{"formula": "weberite Na2CuInF7", "xc": "r2SCAN+U", "absolute value of the nuclear quadrupole coupling constant of indium [MHz]": 150, "max. NQR freq. (In) [MHz]": 24.1}
{"formula": "DyIr3B2", "sg": "P6/mmm", "case": "193Ir Mössbauer effect", "xc": "DFT (r2SCAN)", "isomeric shift of iridium referred to Ir metal [mm/s]": 0.03}
{"formula": "Sn2MoO6", "sg": "P321", "xc": "r2SCAN+U", "rate of change of the band gap with pressure [meV/GPa]": 30.8, "computed dE_g/d ln V [eV]": -6.26, "computed volume deformation potential of the minimum direct band gap [eV]": -6.18, "fractional change in magnetic moment per fractional change in volume": 0.07, "bulk modulus [GPa]": 203}
{"formula": "Sc3Hf2Al3", "sg": "Immm", "xc": "DFT (r2SCAN)", "average atomic basin volume of scandium from Bader analysis [Å3]": 12.8, "average atomic basin volume of hafnium from Bader analysis [Å3]": 22.3, "average atomic basin volume of aluminum from Bader analysis [Å3]": 26.2}
{"formula": "HfPt5Ge", "sg": "P4/mmm", "xc": "hybrid DFT (HSE06)", "computed E_gap [eV]": 0.00}
{"formula": "Ti2Fe4AlGa", "sg": "Pmma", "case": "hafnium-for-titanium substitution (14-fold site), 25% Hf", "xc": "DFT-LDA", "DOS near E_F (about ±0.4 eV) [states/eV per atom]": 0.995, "spin polarization near the Fermi level [%]": -39.75, "total magnetization of the cell [Bohr magnetons]": 5.908, "maximum spin magnetic moment on a single atom [Bohr magnetons]": 1.034}
{"formula": "CoAlW2O8", "sg": "P-1", "xc": "r2SCAN+U", "absolute local spin moment on Co including SOC [Bohr magnetons]": 2.52}
{"formula": "Na(110)/B-terminated ScB2(11−21)", "xc": "r2SCAN+rVV10", "ideal work of separation [J m-2]": 1.65, "W_ad (capped at 2γ_metal) [J m-2]": 0.53, "angle of contact [deg]": 0, "interfacial separation [angstrom]": 1.85}
{"formula": "TaWSi4", "sg": "P4/mmm", "case": "(211) face", "xc": "DFT (r2SCAN)", "E_vac − E_F [eV]": 4.56}
{"formula": "Cr7MnSi16", "sg": "P4/mmm", "xc": "DFT (r2SCAN)", "mass per unit volume [g/cc]": 5.18, "energy above the convex hull of competing phases [meV/atom]": 10, "cohesive energy per atom [eV per atom]": 4.52, "N(E_F) [per eV per atom]": 0.03}
{"formula": "BaSn4Sb2", "sg": "R-3m", "xc": "r2SCAN+rVV10", "absolute value of the nuclear quadrupole coupling constant of antimony [MHz]": 8.09, "max. NQR freq. (Sb) [MHz]": 2.43}
{"formula": "amorphous Si80Zr20 oxide", "xc": "r2SCAN+rVV10", "remark": "a learned potential made the glass; the cells have voids", "minimum thermal conductivity κ_min at 300 K from the Cahill model [W m-1 K-1]": 0.91, "Cahill-Pohl minimum thermal conductivity at high temperature [W m-1 K-1]": 1.0, "longitudinal acoustic (LA) sound velocity v_LA [km/s]": 5.12, "transverse sound velocity v_t [km/s]": 2.97}